Simulation summary

r2SCAN + spin-orbit coupling gives C₂H₁₀MgN₈O₄ (space group P2₁/c) a spin-orbit-induced spin splitting in the valence band of 0.00 meV, an α (VB spin splitting) of 0.00 eV Å, a SOC-induced conduction-band spin splitting of 0.00 meV and a k-linear conduction-band spin-splitting coefficient of 0.00 eV Å. HSE predicts that InMoTaC (space group P6̄m2) has a lowest zone-centre optic mode frequency (negative when imaginary) of 60.50 cm⁻¹. r2SCAN+rVV10 gives CaP(101̄0) [P6̄2m] covered by ZnSe(110) [F4̄3m] a work of interfacial separation of 0.961 J/m2, a shortest film–substrate distance of 2.34 angstrom and a dipole potential step across the interface of 1.13 eV. OFR2 gives Rh2Cu3Pt3 (space group C222) (remark: doubtful: it includes the strain energy of another functional's geometry) an E_f of 0.0 eV atom⁻¹. HSE predicts that CrO₅P (space group Cc) has a calculated energy gap of 3.5 eV. r²SCAN predicts that MgAuZn2 (space group Pmmn) has a real permittivity ε′ at 633 nm of -6.8 and an ε_2 at 633 nm of 27. r²SCAN gives BaAu2GaSn (space group I-4m2) an average Ba Bader charge of 1.34 e, an average Au Bader charge of -1.00 e, an average Ga Bader charge of 0.29 e and an average Sn Bader charge of 0.37 e. HSE06 + spin-orbit coupling gives hole carriers in InTaP₂O₈ (space group C2/m) a S (300 K, doping 1e+18 cm⁻³) of 733 μV K⁻¹, a S (300 K, doping 1e+19 cm⁻³) of 534 μV K⁻¹, a S (300 K, doping 1e+20 cm⁻³) of 337 μV K⁻¹ and a S (300 K, doping 1e+21 cm⁻³) of 148 μV K⁻¹. PBEsol + spin-orbit coupling predicts that ThRh2 (space group P63/mmc) has a temperature coefficient of resistivity at room temperature of 0.35 % per K, a specific electrical resistance at 77 K of 13 uOhm cm, a ρ_wire (8 nm, 300 K, best of three axes) of 110 uOhm cm, a 300 K current-weighted mean free path of conduction electrons of 9.8 nm, a Drude scattering time τ at room temperature of 20 fs and an electronic thermal conductivity κ_e at room temperature estimated using the Wiedemann-Franz law of 11 W/m·K. r2SCAN+rVV10 and r2SCAN predicts that Rb2S3 (space group Cmc21) has a square of the largest thickness-shear coupling factor k of 1.2 %, a maximum e_31,f of a clamped film of 0.20 C/m2 and a maximum piezoelectric energy-harvesting figure of merit (FOM) of 0.76 GPa. r²SCAN predicts that ZrOs (space group Pm-3m) has a λ_e-ph of 0.11, a partial λ of the lowest three phonon branches relative to λ_tot of 40 %, a T_c of 0.00 K, a T_c (anisotropic) of 0.00 K, a renormalized Sommerfeld coefficient γ_0(1 + λ_ep) of 0.95 mJ/(K² mol of formula units) and a DOS at E_F summed over both spin channels of 0.18 per eV per atom. Measurements on it find a superconducting temperature of 1.5 K. r2SCAN+rVV10 gives P-6m2 NbN(10-11) on I4/mcm CuAl2(101) a work of interfacial separation of 3.00 J/m2, a shortest film–substrate distance of 2.01 angstrom and a contact potential difference Φ(NbN) − Φ(CuAl₂) of -1.15 eV. HSE predicts that NbGaSr₂O₆(100) surface (space group I4/m) (5.5 Å thick layer) has a surface IP of 5.9 eV. r²SCAN predicts that TbCu4Al8 (space group I4/mmm) has a C11 of 210 GPa, a C12 of 71.8 GPa, a C13 of 62.4 GPa, a C33 of 216 GPa, a C44 of 69.4 GPa and a C66 of 83.1 GPa. r²SCAN predicts that RuAlSrO₆ (space group P312) has a magnitude of C_Q(Al) of 0.501 MHz, a position of the highest-frequency peak in the aluminum NQR spectrum of 0.150 MHz, an EFG tensor eigenvalue V_zz for Ru of -15.2 ×10²¹ V/m², a η_Q(Ru) of 0.00, a magnitude of C_Q(Ru) of 169 MHz and a position of the highest-frequency peak in the ruthenium NQR spectrum of 50.7 MHz. GGA-PBEsol predicts that ZnSn₂PbTe₄ (space group P2/m) has an E_f of -0.2 eV atom⁻¹. r²SCAN predicts that the interface between Nb₅Si₃ and Si(001), with segregated F has a γ_int of 0.74 J/m2. r²SCAN predicts that Fe₅CrV₆ (space group Immm) has a first-neighbor distance r(V–Fe) of 2.54 angstrom and a first-neighbor distance r(V–Cr) of 2.55 angstrom. r²SCAN gives NaNb₂O₈As (space group P2₁/c) an average electron effective mass of 5.20 mₑ. rVV10 predicts that a 2D form of boron monoselenide (bilayer, one layer rotated by 180°, Se directly above Se) has an interlayer binding energy of the bilayer of 0.264 J/m2. r²SCAN gives GaPt₆La₂B (space group I4mm) an EFG tensor eigenvalue V_zz for La of 2.38 ×10²¹ V/m², a magnitude of C_Q(La) of 11.9 MHz, a position of the highest-frequency peak in the lanthanum NQR spectrum of 2.54 MHz, an EFG tensor eigenvalue V_zz for Ga of -4.31 ×10²¹ V/m² and a η_Q(Ga) of 0.00. HSE06 + spin-orbit coupling predicts that hole carriers in Cu₃PSe₃S (space group Cm) has a largest ratio of power factor to scattering time at room temperature of 15 ×10¹⁰ W/(m K² s), a largest ratio of power factor to scattering time at 600 K of 52 ×10¹⁰ W/(m K² s) and a largest ratio of power factor to scattering time at 900 K of 86 ×10¹⁰ W/(m K² s). r²SCAN predicts that Al₂CoMn (space group P4/mmm) has an ε″ (interband, 3 eV) of 13 and an ε″ (interband, 5 eV) of 8.5. r²SCAN gives antiperovskite PtFe₃N a largest phonon frequency in the Brillouin zone of 673 cm⁻¹, an average phonon wavenumber of 246 cm⁻¹, a Θ_D from the first moment of the phonon DOS of 472 K, a largest phonon band gap of 108 cm⁻¹, a ZPE of 45.7 meV/atom and a c_v at 298 K of 0.285 J g⁻¹ K⁻¹.